{"formula": "Cd2HgSSe2(100) surface", "sg": "Cmc21, #36", "case": "12.8 Å film", "xc": "r2SCAN", "γ_surf [J m-2]": 0.32}
{"formula": "Ti4CO(100) surface", "sg": "I41md, #109", "xc": "r2SCAN", "γ_surf [J m-2]": 2.43}
{"formula": "Pt2GaAsS2(100) surface", "sg": "P21, #4", "xc": "r2SCAN", "γ_surf [J m-2]": 0.59}
{"formula": "SmRhZn(100) surface", "sg": "Pnma, #62", "case": "Sm termination above Zn", "xc": "r2SCAN", "γ_surf [J m-2]": 1.33}
{"formula": "CsGdS2", "sg": "R-3m", "case": "(0001) surface, ending in half a plane of Cs over S", "xc": "r²SCAN+rVV10", "γ_surf [J m-2]": 0.53}
{"formula": "La10C4I15(001) surface", "sg": "P-1, #2", "xc": "r²SCAN+rVV10", "γ_surf [J m-2]": 0.22}
{"formula": "CaFe2O4(130) surface", "sg": "Cmcm, #63", "xc": "r²SCAN+U+rVV10", "γ_surf [J m-2]": 1.11}
{"formula": "PbSn3Nb4O12F4(110) surface", "sg": "P2/c, #13", "xc": "r²SCAN+rVV10", "remark": "perhaps lowered by a distortion", "γ_surf [J m-2]": 0.88}
{"formula": "BaPr2ZnO5(102) surface", "sg": "I4/mcm, #140", "case": "Pr termination above O", "xc": "r2SCAN", "γ_surf [J m-2]": 1.10}
{"formula": "Pr11Ni4In9(100) surface", "sg": "Cmmm, #65", "case": "2 Pr termination above Pr", "xc": "r2SCAN", "γ_surf [J m-2]": 1.09}
{"formula": "MgCd2Sb6(110) surface", "sg": "I4122, #98", "xc": "r²SCAN+rVV10", "remark": "may be polar", "γ_surf [J m-2]": 0.69}
{"formula": "TaAu2Cu(110) surface", "sg": "P4/mmm, #123", "case": "4.1 Å film", "xc": "PET-OMat-S (machine-learned potential)", "γ_surf [J m-2]": 1.47}
{"formula": "CoPtSi", "sg": "F-43m", "case": "(110) surface, 5.8 Å film", "xc": "PBEsol", "γ_surf [J m-2]": 2.13}
{"formula": "NbRh(101) surface", "sg": "Pmma, #51", "case": "Rh termination above Nb", "xc": "r2SCAN", "γ_surf [J m-2]": 2.51}
{"formula": "CsNdTe4(111) surface", "sg": "P4/nbm, #125", "xc": "r²SCAN+rVV10", "remark": "perhaps lowered by a distortion", "γ_surf [J m-2]": 0.43}
{"formula": "Sr2Pd3In", "sg": "R-3m", "case": "(02-21) surface", "xc": "r2SCAN", "γ_surf [J m-2]": 0.86}
{"formula": "SnSb2Te4(0001) surface", "sg": "R-3m, #166", "case": "Te termination above Sb", "xc": "r²SCAN+rVV10", "γ_surf [J m-2]": 0.16}
{"formula": "Li2CuF4(010) surface", "sg": "Pc, #7", "xc": "r2SCAN", "γ_surf [J m-2]": 0.39}
{"formula": "Mg6GaGe2(011) surface", "sg": "Immm, #71", "case": "Mg termination above Ge, Mg, Mg and Ga", "xc": "r2SCAN", "γ_surf [J m-2]": 1.12}
{"formula": "Hg4Se3S(120) surface", "sg": "Pmn21, #31", "xc": "r²SCAN+rVV10", "remark": "perhaps lowered by a distortion", "γ_surf [J m-2]": 0.25}
{"formula": "Y2HgO4(210) surface", "sg": "Fd-3m, #227", "xc": "r2SCAN", "γ_surf [J m-2]": 1.17}
{"formula": "Sc3Co2Si4", "sg": "C2/m", "case": "(100) surface, ending in half a plane of Sc over Si", "xc": "r2SCAN", "γ_surf [J m-2]": 1.64}
{"formula": "Y2Cu3(010) surface", "sg": "Cmcm, #63", "xc": "r2SCAN", "γ_surf [J m-2]": 0.91}
{"formula": "ZnBeSi2N4(230) surface", "sg": "Pc, #7", "xc": "r2SCAN", "remark": "may be polar", "γ_surf [J m-2]": 2.51}